DFT results

Within DFT (r2SCAN), the La-Cu-Sn compound La₂Cu₃Sn₆ (#63) is found to have a convex hull distance ΔE_hull of 1 meV/atom, a cohesive energy E_c of 4.00 eV atom⁻¹, a density of states at the Fermi level of 0.30 per eV per atom, a Sommerfeld parameter γ from the bare DOS at E_F of 7.8 mJ/(mol K²), a crystal density of 7.48 g/cc and an E_form (SOC) of -0.446 eV atom⁻¹.

In experiments on InN (P63mc), the heat capacity is 41.2 J/(mol K) (298 K). Within r2SCAN, quasi-harmonic to first order, at constant pressure, with the electrons' part, if any, cubic indium mononitride (InN) is found to have a C_P (r²SCAN, T = 300 K) of 39.2 J/(mol K).

Within DFT (r2SCAN), the Y-Pt-In compound YPt₂In₂ (#164) is found to have a convex hull distance ΔE_hull of 45 meV/atom, a cohesive energy E_c of 4.96 eV atom⁻¹, a density of states at the Fermi level of 0.27 per eV per atom, a Sommerfeld parameter γ from the bare DOS at E_F of 3.15 mJ/(mol K²), a crystal density of 10.85 g/cc and an E_form (SOC) of -0.876 eV atom⁻¹.

Ge₃Nb₃N₄O₆ (#38) was studied in PBEsol+DMFT, where its electronic heat capacity coefficient equals 8.16 mJ/(mol K²).

Within r2SCAN+rVV10, 54.4B₂O₃–21.1La₂O₃–12.3SiO₂–12.3TiO₂ glass (mol%) (remark: a learned potential made the glass) is found to have a vibrational entropy at 300 K of 1.95 k_B per atom and an energy of zero-point motion of 105 meV/atom.

Na₂Y₂O(BO₃)₂ (#14) was studied in DFT (r2SCAN), where its C_V at 50 K equals 32 J/(mol K), its C_V at 100 K equals 103 J/(mol K), its C_V at 200 K equals 186 J/(mol K), its C_V at 298 K equals 228 J/(mol K), its C_V at 600 K equals 285 J/(mol K) and its C_V at 1000 K equals 308 J/(mol K).

Within DFT (r2SCAN), Mo2CoPt (Pmm2) is found to have a convex hull distance ΔE_hull of 81 meV/atom, a cohesive energy E_c of 5.51 eV atom⁻¹, a density of states at the Fermi level of 0.47 per eV per atom, a Sommerfeld parameter γ from the bare DOS at E_F of 4.40 mJ/(mol K²), a crystal density of 13.01 g/cc and an E_form (SOC) of -0.093 eV atom⁻¹.

Measurements on CsBr (Pm-3m) find a standard entropy of 117 J/(mol K) (298 K). Within r2SCAN+rVV10, CsCl-type CsBr (Pm-3m) is found to have a S_vib at 50 K of 27.8 J/(mol K), a S_vib at 100 K of 57.2 J/(mol K), a S_vib at 200 K of 90.2 J/(mol K), a S_vib at 298 K of 109.8 J/(mol K), a S_vib at 600 K of 144.6 J/(mol K) and a S_vib at 1000 K of 170.0 J/(mol K).